When vanadium monoboride (VB) (I41/amd) is calculated with PBEsol+DMFT, the Sommerfeld constant is 1.978 mJ/(mol K²). In experiments on unstrained NbB2 (P6/mmm), the Sommerfeld coefficient is 2.331 mJ/(mol K²). We ran PBEsol+DMFT on hexagonal niobium diboride (NbB2) ((10-10) biaxial strain, ε_∥ = +3.6%, ε_⊥ = 0) and found that its Sommerfeld constant is 2.961 mJ/(mol K²). We ran PBEsol+DMFT on Y2Co2Cu (Immm) (in the Y2Ir2Cu lattice) and found that its Sommerfeld constant is 18.710 mJ/(mol K²). When HfZr2TiN4 (C2) is calculated with PBEsol+DMFT, the Sommerfeld constant is 8.200 mJ/(mol K²). When Hf2TiN2 (C2/m) is calculated with PBEsol+DMFT, the Sommerfeld constant is 3.950 mJ/(mol K²). When Co3Si (100) (Pmmn) (t_film = 4.0 Å) is calculated with PBEsol+DMFT, the Sommerfeld constant is 86.68 mJ/(mol K²). When Ni7GaAs2 (I4/mmm) is calculated with PBEsol+DMFT, the Sommerfeld constant is 12.59 mJ/(mol K²). We ran PBEsol+DMFT on TiAu2Zn (P4/mmm) (in the ScAu2Zn lattice) and found that its Sommerfeld constant is 18.064 mJ/(mol K²). When RuCo2Ga4 (I4/mmm) is calculated with PBEsol+DMFT, the Sommerfeld constant is 15.799 mJ/(mol K²). When Hf4RhZn (P4/mmm) is calculated with PBEsol+DMFT, the Sommerfeld constant is 8.748 mJ/(mol K²). When Sc3Ni2Hg (P4/mmm) is calculated with PBEsol+DMFT, the Sommerfeld constant is 12.012 mJ/(mol K²). We ran PBEsol+DMFT on B2 iron monoaluminide (FeAl) and found that its Sommerfeld constant is 11.322 mJ/(mol K²). When NbRu4Al3 (Cmmm) is calculated with PBEsol+DMFT, the Sommerfeld constant is 8.456 mJ/(mol K²). We ran PBEsol+DMFT on molybdenum diphosphide (MoP2) (Cmc21) (uniaxial strain ∥ [100]: -1.5%) and found that its Sommerfeld constant is 1.371 mJ/(mol K²). When TiZnGa (P63/mmc) is calculated with PBEsol+DMFT, the Sommerfeld constant is 3.657 mJ/(mol K²). We ran PBEsol+DMFT on Rh8CoNi (P2/m) and found that its Sommerfeld constant is 70.70 mJ/(mol K²). When MnTaNb (P3m1) is calculated with PBEsol+DMFT, the Sommerfeld constant is 5.676 mJ/(mol K²). When CoPd2PtS6 (R-3) (on the lattice of CoPd2PtSe6) is calculated with PBEsol+DMFT, the Sommerfeld constant is 22.30 mJ/(mol K²). When CoNi2Cu2 (P-3m1) is calculated with PBEsol+DMFT, the Sommerfeld constant is 48.800 mJ/(mol K²). We ran PBEsol+DMFT on Y2Co3RuGe4 (P-4m2) and found that its Sommerfeld constant is 30.43 mJ/(mol K²). When MoWGe2Si2 (C2/m) (at 2.5 GPa) is calculated with PBEsol+DMFT, the Sommerfeld constant is 1.308 mJ/(mol K²). We ran PBEsol+DMFT on NiAl2 (Immm) and found that its Sommerfeld constant is 2.133 mJ/(mol K²). We ran PBEsol+DMFT on RhNiZn2 (110) (Fm-3m) (t_film = 6.2 Å) and found that its Sommerfeld constant is 8.176 mJ/(mol K²). When Ni2Se3S (C2/m) (ordering with C2/m symmetry, 42% of pairs unlike) is calculated with PBEsol+DMFT, the Sommerfeld constant is 7.110 mJ/(mol K²).